First-principles data

Sc3MnCo8 in R3m / r2SCAN / ΔHf -0.25 eV atom⁻¹
Rb3Pm2ErO6 in C2/m / r2SCAN / oxygen 2p occupation number per atom 5.0 / centroid of the occupied O 2p PDOS (E_VBM = 0) -0.97 eV
YPSe3S in P-1, at 600 K / r²SCAN+rVV10 / third-order force as a percentage of the second-order force for classical thermal displacements 24 / percentage contribution of four-phonon processes to the scattering of heat-carrying phonons 13 / percentage contribution of tunneling to thermal conductivity 13
Sr4La2Bi3O2 in I4/mmm / r²SCAN+rVV10 / ε2^inter(0.5 eV) 4.4 / ε2^inter(0.75 eV) 1.0 / ε2^inter(1 eV) 0.79 / ε2^inter(1.25 eV) 1.6 / ε2^inter(1.5 eV) 1.2 / ε2^inter(2 eV) 4.0
SrSn3Se4 in Pm / r²SCAN+rVV10 / density of states effective mass for electrons 0.44 mₑ / CB effective density of states at 300 K 7.4e+18 cm⁻³ / energy separation to the next conduction band 0.27 eV / hole effective mass mh* 0.27 mₑ / density of states effective mass of holes 0.40 mₑ / valence band effective density of states Nv at 300 K 6.2e+18 cm⁻³
Fe2Mn in Cmcm / PBEsol / volume per atom 10.0 Å³/atom
NbCo4Ru in F-43m / r2SCAN / wavelength at the reflectance minimum 460 nm / reflectivity at the bottom of the spectral dip 54 %
BaLa2Te4 in Pnma / r²SCAN+rVV10 / B0 39 GPa
EuH2 in Pnma / r2SCAN / ΔHf -0.68 eV atom⁻¹
CsBiSnBr6 in P312 / r²SCAN+rVV10 shifted to the HSE06 gap / photon energy at which the direct absorption coefficient reaches 1 μm⁻¹ 3.42 eV / calculated onset–gap separation (E_onset − E_gap) 0.22 eV / photon energy at which the direct absorption coefficient reaches 10 μm⁻¹ 4.33 eV / direct absorption coefficient at 589 nm 0.00 per μm / ideal PCE at 0.5 μm absorber thickness (direct transitions only) 1.6 %
Ba2Cu2RhF12 in P-1 / HSE06 / calculated lowest direct bandgap 0.82 eV
Ba5TeS4 in C2/m, positive charge carriers (holes) / r²SCAN + spin-orbit coupling / Seebeck coefficient (1e+18 cm⁻³ doping, 300 K) 531 μV/K / Seebeck coefficient (1e+19 cm⁻³ doping, 300 K) 336 μV/K / Seebeck coefficient (1e+20 cm⁻³ doping, 300 K) 164 μV/K / Seebeck coefficient (1e+21 cm⁻³ doping, 300 K) 30 μV/K